Crystal & Symmetry & System & Method & Lattice thermal conductivity along the a axis within a single 100 nm grain [W/(m·K)] & b-axis lattice thermal conductivity of a single 100 nm grain [W/(m·K)] & c-axis lattice thermal conductivity of a single 100 nm grain [W/(m·K)] \\
\hline
BFMg$_{2}$O$_{3}$ & Pnma & calculated at 600 K & DFT-r2SCAN & 3.9 & 5.7 & 3.5 \\
lead-tin yellow type I (Pb$_{2}$SnO$_{4}$) & P4$_{2}$/mbc & calculated at 300 K & DFT-r2SCAN & 1.5 & 1.5 & 3.4 \\
Sr3Te2S & I4/mmm & at 300 K & r2SCAN+rVV10 & 2.8 & 2.8 & 1.5 \\
BLaN$_{2}$ & P$\bar{1}$ & calculated at 300 K & DFT-r2SCAN & 2.5 & 2.3 & 3.0 \\